Computed values

| formula | symmetry | system | theory | remark | result | measured |
|---|---|---|---|---|---|---|
| FeCoPdPt | I$\bar{4}$m2, tetragonal | - | r2SCAN | - | elastic stiffness C11 244 GPa; elastic stiffness C12 191 GPa; elastic stiffness C13 158 GPa; elastic stiffness C33 303 GPa; elastic stiffness C44 108 GPa; elastic stiffness C66 155 GPa | - |
| PbMgSi$_2$O$_6$ | C2/c, monoclinic | - | r2SCAN | - | EFG tensor eigenvalue V$_{zz}$ for Si -4.17 ×10²¹ V/m²; Si quadrupolar asymmetry parameter η$_Q$ 0.32 | - |
| Gd$_3$Pt$_4$Zn$_4$ | Immm, orthorhombic | neutral vacancy on the zinc sublattice, Zn-rich | r2SCAN | - | E$_{form}$ 1.41 eV | - |
| TiSi/Si(111) interface, with interfacial Hf | - | - | r2SCAN | - | interfacial energy per unit area (γ$_{int}$) 0.82 J/m² | - |
| LaNi$_2$AsN | Cmcm, orthorhombic | - | r2SCAN | - | CIE L* 70; CIELAB a* 5; b* 3; C* (CIELAB color) 6 | - |
| Nb5Pd4Pt | P4/mmm | - | r2SCAN | - | Nb 4d partial density of states at the Fermi level per eV per Nb atom 0.97; Pd 4d partial density of states at the Fermi level per eV per Pd atom 0.31; Pt 5d partial density of states at the Fermi level per eV per Pt atom 0.38 | - |
| Ca$_3$Pt$_8$Hg(10$\bar{1}$4) surface | R3m, rhombohedral | - | r²SCAN+rVV10 | - | surface formation energy 1.69 J/m² | - |
| Ba$_3$InO$_4$F | I4/mcm, tetragonal | - | HSE06 | - | V/N 18.1 Å^3/atom | - |
| gillespite-type BaCrSi$_4$O$_{10}$ | - | - | r²SCAN+U and HSE06 | - | frequency of the most intense IR-active phonon 1006 cm-1; maximum IR mode intensity 2706 km/mol; total IR intensity 12243 km/mol; highest polar longitudinal optical phonon frequency 1285 cm-1 | - |
| AcSi$_7$P$_{10}$ | P1, triclinic | - | r2SCAN | - | average atomic basin volume of actinium from Bader analysis 26.6 Å3; average atomic basin volume of silicon from Bader analysis 8.9 Å3; average atomic basin volume of phosphorus from Bader analysis 27.0 Å3 | - |
| magnesium nitride chloride | R$\bar{3}$m, rhombohedral | - | r2SCAN | - | effective mass of electrons 0.27 m0 | - |
| TiW$_2$C$_2$ | Immm, orthorhombic | - | LDA | - | V/N 11.4 Å^3/atom | - |
| Zr$_2$VAl$_3$(11$\bar{2}$0) surface | R$\bar{3}$m, rhombohedral | - | r2SCAN | - | surface formation energy 1.97 J/m² | - |
| ordered CsLaS$_{0.5}$Se$_{1.5}$ | P3m1, trigonal | -0.75% biaxial strain in the (0001) plane | HSE06 | - | computed direct gap E$_g$,dir 3.311 eV | - |
| BiAl2S4 | No. 126 | - | r²SCAN + SOC | - | Seebeck coefficient S$_c$ of the undoped material at 900 K 616 μV K⁻¹ | - |
| Ba$_3$As$_2$S$_6$(11$\bar{2}$0) surface | R3c, rhombohedral | against: CdTe | r²SCAN+rVV10 | - | surface ionisation potential from a semi-local functional 4.97 eV; surface EA (semi-local DFT) 2.58 eV | - |
| F-43m ZnS(110) on Fd-3m Si(110) | - | - | r²SCAN+rVV10 | - | E$_v$(film) - E$_v$(substrate) -1.41 eV | the interface of Si with ZnS: valence band offset 0.7 eV (in size, (111) face) |
| amorphous In$_2$O$_3$-Ga$_2$O$_3$ (molar ratio 73:27) | - | - | r²SCAN+rVV10 | a learned potential made the glass | dens. 6.431 g cm⁻³; E-modulus 102.236 GPa; average cation coordination number 5.275; average nearest-neighbor bond length 2.089 Å; ΔE$_f$ -1.827 eV atom⁻¹ | - |
| ordered Rb$_{0.5}$Na$_{0.5}$ZnP | P$\bar{3}$m1, trigonal | vacancy on the phosphorus sublattice | DD-RSH-CAM | further charges may be stable | (−2/0) charge transition level above the VBM 1.63 eV; (−2/0) charge transition level below the CBM 0.19 eV | - |
| MgPd$_5$ | Cmmm, orthorhombic | - | r2SCAN | - | absorption cross section per particle volume (C$_{abs}$/V) for a small sphere immersed in water, 400 to 700 nm 18 μm²/μm³; absorption cross section per particle volume (C$_{abs}$/V) for a small sphere immersed in water, 700 to 1350 nm 3.6 μm²/μm³ | - |
| ordered Hf$_{0.5}$Zr$_{0.5}$O$_2$ | P$\bar{1}$, triclinic | - | r2SCAN | - | E_above_hull 0.0 meV atom⁻¹; cohesive energy E$_c$ 7.67 eV atom⁻¹; crystallographic density D$_x$ 7.92 g cm⁻³; SOC-corrected formation energy -3.769 eV atom⁻¹ | - |
| tetragonal RuIn$_3$(001)/ferroelectric orthorhombic HfO$_2$(100) heterojunction | - | - | r²SCAN+rVV10 with HSE06 band edges | - | E$_v$(film) - E$_v$(substrate) 4.50 eV; E$_c$(film) - E$_c$(substrate) -0.98 eV | - |
| orthorhombic perovskite MgTiO3 | Pnma | - | r2SCAN | - | elastic stiffness C11 413 GPa; elastic stiffness C12 112 GPa; elastic stiffness C13 136 GPa; elastic stiffness C22 375 GPa; elastic stiffness C23 100 GPa; elastic stiffness C33 333 GPa | - |
| La2YSnC | P4/mmm | - | r2SCAN | - | plasma frequency ω$_p$ 3.01 eV; RMS Fermi velocity 4.34 ×10⁵ m/s; ρλ 23.8 ×10⁻¹⁶ Ω m²; lowest free-carrier plasma energy 2.95 eV; largest intraband plasma frequency 3.12 eV; electrical resistivity times electron mean free path (ρ·λ) for transport along the best axis 22.1 ×10⁻¹⁶ Ω m² | - |
| Na$_{0.5}$Ag$_{0.5}$Ta$_{0.75}$Nb$_{0.25}$O$_3$/LaAlO$_3$ heterostructure, (001) orientation, at the in-plane lattice constant of Na$_{0.5}$Ag$_{0.5}$Ta$_{0.75}$Nb$_{0.25}$O$_3$ | - | - | a dielectric-dependent hybrid + SOC | - | E$_v$(first layer) - E$_v$(second layer) 0.448 eV; computed band gap E$_g$ of the first layer 3.134 eV; computed band gap E$_g$ of the second layer 5.332 eV | - |
| BaCdS$_2$(001) surface | Pnma, orthorhombic | S-terminated, with Cd beneath | r²SCAN+rVV10 | - | surface formation energy 0.71 J/m² | - |
| TiSe5 | Cmcm | electrons | r²SCAN + SOC | The undoped crystal's own electrons and holes change the coefficient by 10 μV/K or more up to 10¹⁹ per cm³ at 300 K, up to 10²⁰ at 600 K and up to 10²⁰ at 900 K, and the second set's often at heavier doping and lower temperature too. Those values hang on the gap, and on giving electrons and holes the same relaxation time. r2SCAN usually makes a gap too narrow | Seebeck coefficient S at T = 600 K and doping concentration 1e+18 cm⁻³ -15 μV K⁻¹; Seebeck coefficient S at T = 600 K and doping concentration 1e+19 cm⁻³ -64 μV K⁻¹; Seebeck coefficient S at T = 600 K and doping concentration 1e+20 cm⁻³ -187 μV K⁻¹; Seebeck coefficient S at T = 600 K and doping concentration 1e+21 cm⁻³ -77 μV K⁻¹ | - |
| ZrTa$_2$W$_3$ | P2/m, monoclinic | - | PBEsol | - | density of states N(E) averaged over approximately E$_F$ ± 0.2 eV 0.996 states/eV per atom; Voigt–Reuss–Hill shear modulus 63.38 GPa; VRH-averaged elastic modulus E 174.1 GPa; direction-averaged Drude plasma frequency 6.654 eV; mean ρ$_0$ × λ over crystal directions 6.509 10⁻¹⁶ Ω m²; polycrystalline Poisson's ratio ν (Hill average) 0.374 | - |
| Cs$_2$Ba$_2$TiNb$_2$O$_{10}$ | Cmce, orthorhombic | - | r2SCAN | - | computed smallest direct band-gap energy E$_g$,dir 2.78 eV | - |
| Ba$_2$Eu$_2$Cu$_2$Ti$_2$O$_{11}$ | P4/mmm, tetragonal | - | r2SCAN | - | crystallographic density D$_x$ 6.83 g cm⁻³ | - |
| Ti4InAl | P-6m2 | - | MACE-MPA-0 (machine-learned potential) | without LO-TO splitting | ω$_{max}$(Γ) 314 cm-1 | - |
| La$_6$Ag$_2$In | Immm, orthorhombic | - | r2SCAN | - | (ρλ)_max (worst transport axis) 33.1 ×10⁻¹⁶ Ω m² | - |